Simulation summary

tetragonal Mo₂B (001) on top of cubic AlP (100) by r2SCAN+rVV10 (remark: this method failed a lab check: work of separation) → work of separation 3.77 J/m²
tetragonal Cu₂CdGeSe₄ (001) on top of tetragonal PbTiO₃ (100) by r2SCAN+rVV10 → work of separation 0.77 J/m², shortest distance across 1.94 Å, interface dipole 0.04 eV
hexagonal PtSb (101̄0) on top of cubic SrHg (100) by r2SCAN+rVV10 → work of separation 1.57 J/m², shortest distance across 2.99 Å, contact potential 1.66 eV
F-43m CdTe(100) on Pa-3 MgSe2(100) by r2SCAN+rVV10 → work of separation 0.573 J/m², shortest distance across 2.77 Å, interface dipole -0.332 eV
orthorhombic TaNi₃ (010) on top of rhombohedral InSe (0001) by r2SCAN+rVV10 (remark: this method failed a lab check: work of separation) → work of separation 1.42 J/m²
cubic HfN (100) on top of orthorhombic W₂C (111) by r2SCAN+rVV10 → work of separation 3.64 J/m², shortest distance across 2.10 Å, contact potential -2.23 eV
tetragonal Hf₅Te₄ (100) on top of tetragonal Hf₃Si₂ (100) by r2SCAN+rVV10 → work of separation 2.26 J/m², shortest distance across 2.58 Å, contact potential -0.0441 eV
monoclinic LuNbO₄ (010) on top of tetragonal CaMoO₄ (112) by r2SCAN+rVV10 → work of separation 0.91 J/m², shortest distance across 2.30 Å, interface dipole 0.37 eV
cubic SrF₂ (110) on top of orthorhombic SrGd₂O₄ (001), lattice match 2 by r2SCAN+rVV10 → work of separation 0.873 J/m², shortest distance across 2.30 Å, interface dipole -1.25 eV
P63/mmc Ti2AlC(0001) on I-42d CuGaSe2(110) by r2SCAN+rVV10 (remark: this method failed a lab check: work of separation) → work of separation 2.96 J/m²
face-centered cubic Ag (111) on top of half-Heusler HoNiSb (110), lattice match 2 by r2SCAN+rVV10 (remark: this method failed a lab check: work of separation) → work of separation 1.83 J/m²
Pnma SrCaGe(001) on I4/mmm La2O2Te(101) by r2SCAN+rVV10 → work of separation 0.76 J/m², shortest distance across 2.47 Å, interface dipole 1.31 eV